compound  space group  system  measured  theory  remark  result
SrZnBi2  I4/mmm  -  -  r2SCAN + spin-orbit coupling  The undoped crystal's own electrons and holes change the coefficient by 10 μV/K or more up to 10²⁰ per cm³ at 300 K, up to 10²¹ at 600 K and up to 10²¹ at 900 K, and the second set's often at heavier doping and lower temperature too. Those values, of which some even have their sign reversed, hang on the overlap, and on giving electrons and holes the same relaxation time. r2SCAN can close a real gap. HSE06 gives these bands no gap  ratio of electrical conductivity to relaxation time at 300 K without doping 67 ×10¹⁸ per Ω m s; ratio of electrical conductivity to relaxation time at 600 K without doping 100 ×10¹⁸ per Ω m s; ratio of electrical conductivity to relaxation time at 900 K without doping 140 ×10¹⁸ per Ω m s
Sn2SeS3  Cm  n-type carriers  -  r2SCAN + spin-orbit coupling  -  maximum power factor per unit relaxation time (PF/τ) at 300 K 16 ×10¹⁰ W/(m K² s); maximum power factor per unit relaxation time (PF/τ) at 600 K 42 ×10¹⁰ W/(m K² s); maximum power factor per unit relaxation time (PF/τ) at 900 K 70 ×10¹⁰ W/(m K² s)
SiSe2  P-3m1  +1.5% biaxial strain in the (0001) plane  -  PBEsol+D3(BJ)  -  directionally averaged hole effective mass (harmonic mean) 0.393 m_e
Fd-3m ZnCr2O4(111) on Pnma K2SO4(100)  -  -  -  r2SCAN+rVV10 with HSE06 band edges  -  valence-band edge of the film above that of the substrate 1.80 eV; conduction-band edge of the film above that of the substrate -1.53 eV
Sc4Pt3Al16  P4/mmm  (101) surface  -  r2SCAN  -  vacuum work function 4.4 eV
Ti2GeC MAX phase  P63/mmc  -  -  RPBE  -  cell volume per atom 14 Å³/atom
L12 CoNi3  Pm-3m  -  Co0.25Ni0.75 (alloy, fcc, Fm-3m): saturation moment per atom = 0.876 μB (298 K)  r2SCAN  -  total magnetic moment per atom 1.0 μB/atom
Cd4Te3Se  Pmm2  Se_Cd defect, site 1a at 0 0 0  -  r2SCAN+rVV10 with HSE06 band edges  further charges may be stable  (+1/0) thermodynamic transition level above the valence band edge 0.26 eV; (+1/0) thermodynamic transition level below the conduction band edge 1.14 eV; (0/-2) thermodynamic transition level above the valence band edge 1.24 eV; (0/-2) thermodynamic transition level below the conduction band edge 0.15 eV